Simulation summary

PBE+D3(BJ) predicts that WMoS2Se2 (P-6m2) has a unit-cell volume of 111.2 Å³ and a number of formula units Z of 1.
DFT-PBEsol predicts that PtIr2Cu (P4/mmm) has a unit-cell volume of 54.75 Å³ and a number of formula units Z of 1.
DFT-r2SCAN gives BaPbTe2 (R3m) a unit-cell volume (hexagonal axes, 12 atoms) of 473.1 Å³.
r2SCAN+rVV10 gives SnS₂ (Fd3̄m, No. 227) a unit-cell volume of 1114 Å³ and a number of atoms in the cell of 48.
DFT-r2SCAN gives Sb₂O₅C (Fdd2, No. 43) a unit-cell volume (64 atoms) of 1027 Å³.
SCAN gives Mg₂Be₂STe₃ (P4̄m2, No. 115) a unit-cell volume of 201.1 Å³, a number of formula units Z of 1 and a volume per atom of 25.14 Å³.
PET-OMAD-S (machine-learned potential) predicts that α-SrSi₂ has a unit-cell volume (12 atoms) of 273.3 Å³.
PET-OMat-S (machine-learned potential) predicts that TiZrSi₂O₈ (P1, No. 1) has a unit-cell volume of 261.4 Å³ and a number of formula units Z of 1.